First-principles data

Within r2SCAN+rVV10, hexagonal Y₅Ge₃(0001) on a trigonal Ge₂Sb₂Te₅(0001) substrate (remark: this method failed a lab check: work of separation) is found to have an ideal work of separation of 2.37 J/m².

Within r2SCAN+rVV10, Co(0001) on LiCl(001) (rock salt structure) (remark: this method failed a lab check: a work of adhesion's change between two substrates) is found to have an ideal work of separation of 0.44 J/m², a W_adh (upper limit 2 × metal surface energy) of 0.44 J/m² and a wetting angle θ of 146 °.